First-principles data

When Ag1 Hf4 Pt1 in P4/mmm is calculated with r²SCAN (remark: metallic, and in good metals electrons carry most of the heat), the ratio of bulk modulus to shear modulus is 2.35, the speed of sound (longitudinal) is 3.91 km/s, the shear wave velocity is 2.04 km/s, the average sound velocity is 2.28 km/s, the Θ<sub>D</sub> is 251 K and the κ<sub>L</sub>,min is 0.61 W/m-K. We ran r²SCAN on Ca4 Sc1 Sn3 in I4/mcm (remark: metallic, and in good metals electrons carry most of the heat) and found that its ratio of bulk modulus to shear modulus is 1.87, its speed of sound (longitudinal) is 4.18 km/s, its shear wave velocity is 2.34 km/s, its average sound velocity is 2.60 km/s, its Θ<sub>D</sub> is 252 K and its κ<sub>L</sub>,min is 0.52 W/m-K. When Ga2 Mn1 Ta6 in P-62m is calculated with r²SCAN (remark: metallic, and in good metals electrons carry most of the heat), the ratio of bulk modulus to shear modulus is 2.33, the speed of sound (longitudinal) is 4.78 km/s, the shear wave velocity is 2.50 km/s, the average sound velocity is 2.80 km/s, the Θ<sub>D</sub> is 327 K and the κ<sub>L</sub>,min is 0.84 W/m-K. We ran r²SCAN on Al2 Nb1 V8 in C2/m (remark: metallic, and in good metals electrons carry most of the heat) and found that its ratio of bulk modulus to shear modulus is 2.13, its speed of sound (longitudinal) is 5.87 km/s, its shear wave velocity is 3.16 km/s, its average sound velocity is 3.52 km/s, its Θ<sub>D</sub> is 431 K and its κ<sub>L</sub>,min is 1.1 W/m-K. We ran r²SCAN+U on K4CoMo4O15 in P-1 and found that its ratio of bulk modulus to shear modulus is 2.11, its speed of sound (longitudinal) is 4.32 km/s, its shear wave velocity is 2.33 km/s, its average sound velocity is 2.60 km/s, its Θ<sub>D</sub> is 309 K and its κ<sub>L</sub>,min is 0.80 W/m-K. When ZrNb2Sn in Cmcm is calculated with r²SCAN (remark: metallic, and in good metals electrons carry most of the heat), the ratio of bulk modulus to shear modulus is 3.86, the speed of sound (longitudinal) is 4.83 km/s, the shear wave velocity is 2.12 km/s, the average sound velocity is 2.39 km/s, the Θ<sub>D</sub> is 260 K and the κ<sub>L</sub>,min is 0.67 W/m-K. We ran r²SCAN on ScMg2Ga6 in P6/mmm (remark: metallic, and in good metals electrons carry most of the heat) and found that its ratio of bulk modulus to shear modulus is 2.85, its speed of sound (longitudinal) is 4.39 km/s, its shear wave velocity is 2.15 km/s, its average sound velocity is 2.41 km/s, its Θ<sub>D</sub> is 275 K and its κ<sub>L</sub>,min is 0.71 W/m-K. We ran r²SCAN on Ba7Nb(BO3)6 in R-3 and found that its ratio of bulk modulus to shear modulus is 2.18, its speed of sound (longitudinal) is 4.59 km/s, its shear wave velocity is 2.45 km/s, its average sound velocity is 2.74 km/s, its Θ<sub>D</sub> is 331 K and its κ<sub>L</sub>,min is 0.87 W/m-K. We ran r²SCAN on Ca1 Ir4 P3 in P4/mmm (remark: metallic, and in good metals electrons carry most of the heat) and found that its ratio of bulk modulus to shear modulus is 1.82, its speed of sound (longitudinal) is 5.01 km/s, its shear wave velocity is 2.82 km/s, its average sound velocity is 3.14 km/s, its Θ<sub>D</sub> is 377 K and its κ<sub>L</sub>,min is 0.96 W/m-K. We ran r²SCAN on Ca1 Ga1 Sr2 in P4/mmm (remark: metallic, and in good metals electrons carry most of the heat) and found that its ratio of bulk modulus to shear modulus is 1.44, its speed of sound (longitudinal) is 3.60 km/s, its shear wave velocity is 2.16 km/s, its average sound velocity is 2.39 km/s, its Θ<sub>D</sub> is 211 K and its κ<sub>L</sub>,min is 0.38 W/m-K. We ran r²SCAN+U on AlCrMoO6 in P42nm and found that its ratio of bulk modulus to shear modulus is 1.89, its speed of sound (longitudinal) is 8.81 km/s, its shear wave velocity is 4.91 km/s, its average sound velocity is 5.47 km/s, its Θ<sub>D</sub> is 757 K and its κ<sub>L</sub>,min is 2.2 W/m-K. We ran r²SCAN on F6 Mg1 Rh1 in R-3 and found that its ratio of bulk modulus to shear modulus is 1.07, its speed of sound (longitudinal) is 4.31 km/s, its shear wave velocity is 2.78 km/s, its average sound velocity is 3.05 km/s, its Θ<sub>D</sub> is 395 K and its κ<sub>L</sub>,min is 1.0 W/m-K. When B2 Ir3 Lu1 in P6/mmm is calculated with r²SCAN (remark: metallic, and in good metals electrons carry most of the heat), the ratio of bulk modulus to shear modulus is 2.00, the speed of sound (longitudinal) is 5.27 km/s, the shear wave velocity is 2.89 km/s, the average sound velocity is 3.22 km/s, the Θ<sub>D</sub> is 406 K and the κ<sub>L</sub>,min is 1.1 W/m-K. We ran r²SCAN on Ba2 In1 Pt2 Sn3 in Cm (remark: metallic, and in good metals electrons carry most of the heat) and found that its ratio of bulk modulus to shear modulus is 2.36, its speed of sound (longitudinal) is 3.23 km/s, its shear wave velocity is 1.68 km/s, its average sound velocity is 1.88 km/s, its Θ<sub>D</sub> is 186 K and its κ<sub>L</sub>,min is 0.40 W/m-K. When Ru1 Sc1 Y1 in P-62m is calculated with r²SCAN (remark: metallic, and in good metals electrons carry most of the heat), the ratio of bulk modulus to shear modulus is 3.09, the speed of sound (longitudinal) is 4.75 km/s, the shear wave velocity is 2.26 km/s, the average sound velocity is 2.54 km/s, the Θ<sub>D</sub> is 272 K and the κ<sub>L</sub>,min is 0.67 W/m-K. When C<sub>7</sub>H<sub>10</sub>N<sub>2</sub>O<sub>5</sub> in P2<sub>1</sub> is calculated with r²SCAN+rVV10, the ratio of bulk modulus to shear modulus is 1.99, the speed of sound (longitudinal) is 4.76 km/s, the shear wave velocity is 2.61 km/s, the average sound velocity is 2.91 km/s, the Θ<sub>D</sub> is 432 K and the κ<sub>L</sub>,min is 1.4 W/m-K. When La15GdO24 in C2 is calculated with r²SCAN, the ratio of bulk modulus to shear modulus is 2.78, the speed of sound (longitudinal) is 5.45 km/s, the shear wave velocity is 2.69 km/s, the average sound velocity is 3.02 km/s, the Θ<sub>D</sub> is 341 K and the κ<sub>L</sub>,min is 0.87 W/m-K. We ran r²SCAN on Nb1 Si1 in Cmcm (remark: metallic, and in good metals electrons carry most of the heat) and found that its ratio of bulk modulus to shear modulus is 1.84, its speed of sound (longitudinal) is 7.19 km/s, its shear wave velocity is 4.03 km/s, its average sound velocity is 4.49 km/s, its Θ<sub>D</sub> is 538 K and its κ<sub>L</sub>,min is 1.4 W/m-K. When CaMn3O(PO4)3 in P21/m is calculated with r²SCAN+U, the ratio of bulk modulus to shear modulus is 1.94, the speed of sound (longitudinal) is 6.42 km/s, the shear wave velocity is 3.55 km/s, the average sound velocity is 3.95 km/s, the Θ<sub>D</sub> is 520 K and the κ<sub>L</sub>,min is 1.5 W/m-K. We ran r²SCAN+U on Hf1 Mn1 O6 Y2 in P2<sub>1</sub>/c and found that its ratio of bulk modulus to shear modulus is 2.27, its speed of sound (longitudinal) is 6.01 km/s, its shear wave velocity is 3.17 km/s, its average sound velocity is 3.54 km/s, its Θ<sub>D</sub> is 453 K and its κ<sub>L</sub>,min is 1.3 W/m-K.